Simulation summary

GaAlN₂ (Cm) by PET-OMat-S+D3(BJ) (machine-learned potential) → unit cell volume 262.8 Å³, number of formula units Z 6
TaSnS₂Te₂ (Imm2) by DFT (PBEsol) → unit-cell volume (24 atoms) 675.2 Å³